Simulation summary

C16H12N2S3 (space group P-1) was studied in HSE, where its calculated least direct gap equals 4.20 eV and its calculated band gap with spin-orbit coupling equals 4.19 eV.
PdMn3O8 (space group R-3m) (T = 300 K) was studied in r2SCAN+U+rVV10, where its cubic forces at classical thermal displacements percent of harmonic equals 13, its four phonon percent of heat carrying phonons scattering equals 3 and its tunnelling percent of conductivity equals 1.
Within r²SCAN, Ta6C5 (space group C2/m) is found to have a permittivity at 633 nm (ε1) of -2.1 and a permittivity at 633 nm (ε2) of 29.
Within r2SCAN+U, AuNiCuO4 (space group Imma) is found to have a sizes of spin moments (with spin-orbit coupling, Ni) of 1.66 μB and a net spin moment (with spin-orbit coupling) of 1.96 μB per formula unit.